Calculated properties

* triclinic KYGe2Cl8 (P-1): r2SCAN+rVV10 dNN(Ge–Cl) 2.29 Å, dNN(Y–Cl) 2.60 Å, dNN(K–Cl) 3.03 Å
* PdSbSe (P213), (100) surface, ending in SbSe over 2 Pd: r²SCAN surface energy σ 0.5 J/m²
* amorphous SiO2/largely crystalline HfO2 with an oxide layer of 75% Dy and 25% Nb: r2SCAN with HSE06's opening (remark: a learned potential made the glass; 4f levels left out) calculated slab band gap 4.589 eV
* alpha-PbO2-type germanium dioxide (Pbcn), at 600 K: r²SCAN lattice contribution to the thermal conductivity 13 W/(m·K), monoisotopic lattice thermal conductivity 13 W/(m·K), phonon thermal conductivity for a grain size of 100 nm 9.0 W/(m·K), thermal diffusivity of the lattice 3.1 mm²/s, CV/V 4.06 MJ/(m³ K), heat-capacity-weighted anharmonic phonon linewidth as a percentage of frequency 2.0
* monoclinic Pb2Te3 (C2/c), electrons: HSE06 + spin-orbit coupling Seebeck coefficient (1e+18 cm⁻³ doping, 300 K) -443 μV/K, Seebeck coefficient (1e+19 cm⁻³ doping, 300 K) -250 μV/K, Seebeck coefficient (1e+20 cm⁻³ doping, 300 K) -91 μV/K, Seebeck coefficient (1e+21 cm⁻³ doping, 300 K) -31 μV/K
* C9H13Cl2N3O4PtS (P-1): r2SCAN+rVV10 nitrogen 2p occupation number per atom 3.1, occupied N 2p band center relative to the valence band maximum -6.55 eV, hydrogen 1s occupation number per atom 0.6, occupied H 1s band center relative to the valence band maximum -6.45 eV, platinum 5d occupation number per atom 8.6, occupied Pt 5d band center relative to the valence band maximum -2.26 eV
* monoclinic Na2PdP2O7 (C2/c), Cl incorporated on the O sublattice, site 8f at 0.19 0.48 0.39, in the growth that favours it most: r2SCAN with HSE06 band edges (remark: further charges may be stable) energy of defect formation with the Fermi level at the gap centre 2.92 eV
* BeSiSb2 (I-42d): r2SCAN+rVV10 cell volume per atom 24 A^3/atom